Q: What does r2SCAN+rVV10 and r2SCAN give for orthorhombic trithallium lead pentabromide?
A: The highest thickness-shear piezoelectric coupling K² is 0.1 %, the maximum effective transverse piezoelectric coefficient e<sub>31</sub>,f is 0.08 C/m² and the energy harvesting figure of merit in the optimum orientation is 0.03 GPa.